Calculated properties

Formula  Space group  Theory  Remark  Magnetic moment per formula unit [μB]
Bi2Mg9Te6  C2  rev-vdW-DF2  -  0.00
MgCoGa2  Pnma  r²SCAN  -  0.00
Cu2MnGeSe3Te  Cm  GGA-PBEsol  another spin order may be lower  4.68
Sc3FeO6  Cmc21  LAK  not the ground state  5.00
BaInSn4  P6/mmm  r²SCAN  -  0.00
tetracalcium trialuminate  I-43m  r2SCAN+U  -  0.00
K2TiMoN4  Pca21  HSE06  -  0.00
CsMgPtF5  Imma  r²SCAN  -  0.00
CdInI3  Cmcm  r²SCAN  -  0.00
SrAg2SnSe4  I222  r2SCAN+rVV10  -  0.00
MnAsO4·H2O  C2/c  r2SCAN+U  -  0.00
W2Tc5Ge2  I4/mmm  r²SCAN  -  0.00
TiNb3Co4  P4/mmm  GGA-PBEsol  another spin order may be lower  6.06
sodium manganese trifluoride  Pna21  r2SCAN+U  -  0.00
PbHg2F6  P-3m1  r²SCAN  -  0.00
NpZr2C2N  P4/nmm  GGA-PBEsol  the magnetic order is undecided  0.00
Sc3Fe2Si3  Cmcm  r²SCAN  -  0.00
SrCaSn2O6  Imm2  HSE06  -  0.00
PrMn2(AsO4)3  C2/c  r²SCAN  4f moments left out  8.00
Cu2Mn3Ti(PO4)6  P1  r2SCAN+U  -  9.0
Sr2LaCu4  R-3m  r²SCAN  -  0.00
LiCuGa2Te4  I-42m  r2SCAN+rVV10  -  0.00
FeMo2O6  P42/mnm  r²SCAN  -  4.00
Cs2MnTe2  Ibam  GGA-PBEsol  other calculations of this phase find no net moment  5.0
TlFe3S3  P-3  r2SCAN+rVV10  -  0.00
Ta6In3C4  R3m  r²SCAN  -  0.00
RaAg2GeS4  I-42m  r2SCAN+rVV10  -  0.00
MnFe3Au2C2  Pm  LDA  another spin order may be lower  7.55
Sc3Ti4  P63/m  r²SCAN  -  0.00
layered perovskite K2La2Ti3O10  -  r2SCAN+U+rVV10  -  0.00
KNiO2  P41212  r²SCAN  -  0.00
Na2USe3  C2/m  r2SCAN+U  the magnetic order is undecided  2.00